Compound, Space group, Theory, Magnetic moment [μB/atom]
As4Cd2GeSi, I-4, r²SCAN+rVV10, 0.00